Computed values

When Li6WN4 (P42/nmc) is calculated with r2SCAN, the mean Bader charge (Li) is 0.86 e, the mean Bader charge (W) is 2.33 e and the mean Bader charge (N) is -1.88 e.
When Pt3Ge2(100) on top of MgGeN2(100) is calculated with r2SCAN+rVV10 (remark: this method failed a lab check: work of separation), the work of separation is 2.08 J/m².
When ordered Mg0.5Cd0.5SnP2 (I-4, no. 82) (temperature: 300) is calculated with Boltzmann equation in the hybrid HSE06, the mean lattice thermal conductivity at 300 K by the Boltzmann equation in HSE06 is 16.56 W/(m K), the lattice thermal conductivity in its worst direction at 300 K by the Boltzmann equation in HSE06 is 16.29 W/(m K), the ratio of the best direction's lattice thermal conductivity to the worst's at 300 K by the Boltzmann equation in HSE06 is 1.05 and the mean width of the phonons, as a share of their frequency, at 300 K by the Boltzmann equation in HSE06 is 0.57 %.
We ran r2SCAN shifted to the HSE06 gap on BaCdPH (R-3m, no. 166) and found that its refractive index at 589 nm (across c) is 3.46 and its refractive index at 589 nm (along c) is 2.95.
When CsPbTmBr6 (P312, no. 149) is calculated with r2SCAN+rVV10, the field gradient Vzz (Cs) is -1.12 ×10²¹ V/m², the field gradient's asymmetry (Cs) is 0.00, the quadrupole coupling size (Cs) is 0.093 MHz, the highest NQR line (Cs) is 0.020 MHz, the field gradient Vzz (Pb) is 2.18 ×10²¹ V/m² and the field gradient's asymmetry (Pb) is 0.00.
We ran HSE06 on KYb(SO4)2 (P-1, no. 2) and found that its calculated least direct gap is 4.07 eV.
We ran LDA on NiGe (I4/mmm, no. 139) and found that its density of states within about 0.2 eV of the Fermi level is 0.446 states/eV per atom, its mean Fermi velocity is 5.942 10⁵ m/s and its energy relative to the P213 structure is -7.39 meV/atom.
When KAuSe (Cmcm, no. 63) is calculated with r2SCAN+rVV10, the bulk modulus is 20 GPa.
When Sr2VS4 (Pnn2, no. 34) (T = 300 K) is calculated with r2SCAN+rVV10, the frequency below which heat is carried in 100 nm grains (50%) is 37 cm-1 and the frequency below which heat is carried in 100 nm grains (90%) is 154 cm-1.
We ran HSE06 with spin-orbit coupling on Ca3In2O6 (Pmc21, no. 26) and found that its calculated band gap is 3.81 eV.
We ran r2SCAN on BaGe2F6 (C2/c, no. 15) and found that its electron mass (at 2° from the normal to the ab plane) is 1.9 m_e, its electron mass (along b) is 4.6 m_e and its electron mass (at 2° from a) is 5.2 m_e.
We ran CHGNet 0.3.0 (machine-learned potential) on SbRuO3 (R3c, no. 161) (remark: doubtful: it relaxed to a cell whose proportions differ from the given one's by over 8%) and found that its highest zone-centre vibration of the computed cell is 464.8 cm⁻¹.